Calculations on rhombohedral Ag3Mg4Ge [R-3m, No. 166] with r²SCAN yield a V/N of 18.2 Å3/atom.